First-principles data

Task: estimate the DFT-PBE result for TaVMo8Ge3Si3 (C2).
Answer: unit-cell volume 474.5 Å³, number of atoms in the cell 32 and volume per atom 14.83 Å³

Task: estimate the DFT-r2SCAN result for SnZr2 (I4/mmm, no. 139).
Answer: unit-cell volume 135.0 Å³ and number of formula units Z 2

Q: What does DFT-r2SCAN give for Pr2SiO4(CO3) (P-1)?
A: The unit-cell volume is 275.4 Å³ and the number of atoms in the cell is 22.

Task: estimate the EAM (force field) result for AuCuAl (Ama2).
Answer: unit-cell volume 184.9 Å³ and number of formula units Z 4

Q: What does PET-OMat-S (machine-learned potential) give for PdNiCo2Fe4 (Pmma, no. 51) (remark: doubtful: it relaxed to a cell whose proportions differ from the given one's by over 8%)?
A: The unit-cell volume is 193.4 Å³ and the number of formula units Z is 2.

Q: What does AM05 give for L12 PdAu3 (Pm-3m)?
A: The unit-cell volume is 64.95 Å³ and the number of formula units Z is 1.

Task: estimate the r²SCAN+rVV10 result for W2TaN3 (P-6m2, no. 187).
Answer: unit-cell volume 62.02 Å³ and number of atoms in the cell 6

Task: estimate the r²SCAN+rVV10 result for ZnGe(PO4)2 (C2/m).
Answer: unit-cell volume 251.3 Å³ and number of formula units Z 2

Q: What does DFT (LDA) give for AlLiTe2 (Amm2, no. 38)?
A: The unit-cell volume (8 atoms) is 200.1 Å³.

Task: estimate the SevenNet-l3i5 (machine-learned potential) result for Co4SiGe (Pmn21, no. 31).
Answer: unit-cell volume 133.9 Å³ and number of formula units Z 2

Task: estimate the DFT-r2SCAN result for Ga4Sb3P (I-42m, no. 121).
Answer: unit-cell volume 422.6 Å³ and number of formula units Z 2

Q: What does DFT-r2SCAN give for VTiO3 (Pm-3m, no. 221) (remark: not the ground state)?
A: The unit-cell volume (5 atoms) is 55.39 Å³.

Q: What does r²SCAN+rVV10 give for Ge3SiC4 (P-6m2, no. 187)?
A: The unit-cell volume is 120.8 Å³ and the number of formula units Z is 1.

Q: What does DFT-r2SCAN give for PdFeP (P4/nmm, no. 129)?
A: The unit-cell volume (6 atoms) is 82.86 Å³ and the volume per atom is 13.81 Å³.

Q: What does DFT-r2SCAN give for Ta4O5 (I41/amd)?
A: The unit-cell volume (36 atoms) is 441.0 Å³.

Q: What does DFT-PBE give for Hf3WO8 (P1)?
A: The unit-cell volume (Z = 1) is 137.0 Å³.

Task: estimate the MACE-MPA-0 (machine-learned potential) result for VNi2Si2 (I4/mmm).
Answer: unit-cell volume (Z = 2) 123.8 Å³

Q: What does PET-OMat-S (machine-learned potential) give for VNbTiN3 (Imm2, no. 44)?
A: The unit-cell volume (12 atoms) is 118.6 Å³ and the volume per atom is 9.885 Å³.

Q: What does LAK give for anti-CdI2-type Ti2O?
A: The unit-cell volume (Z = 1) is 37.61 Å³.

Q: What does MACE-MPA-0 (machine-learned potential) give for Al2CuNi (P4/mmm, no. 123)?
A: The unit-cell volume is 49.95 Å³, the number of atoms in the cell is 4 and the volume per atom is 12.49 Å³.

Q: What does DFT-r2SCAN give for Pt2GeSi (Pmc21, no. 26)?
A: The unit-cell volume (16 atoms) is 252.3 Å³.

Q: What does r²SCAN+rVV10 give for WRu2O7 (Cmmm, no. 65)?
A: The unit-cell volume (Z = 2) is 254.6 Å³.

Q: What does HSE12s give for ZnTl2SnP4 (I-42m)?
A: The unit-cell volume is 397.1 Å³, the number of atoms in the cell is 16 and the volume per atom is 24.82 Å³.

Task: estimate the DFT-r2SCAN result for VFe2Zn (Fm-3m).
Answer: unit-cell volume 202.7 Å³, number of formula units Z 4 and volume per atom 12.67 Å³